When monoclinic ZnCuP2O7 (C2, No. 5) is calculated with r2SCAN shifted to the HSE06 gap, the refractive index at long wavelengths is 1.71, the electronic permittivity is 2.93, the refractive index at 589 nm is 1.74, the birefringence at long wavelengths is 0.101, the birefringence at 589 nm is 0.116 and the Abbe number is 40. When hexagonal NiK3Cs2As2 (P6_3/mmc, No. 194) is calculated with r2SCAN+rVV10, the energy above hull is 49 meV/atom, the cohesive energy is 2.32 eV/atom and the density is 3.43 g/cm³.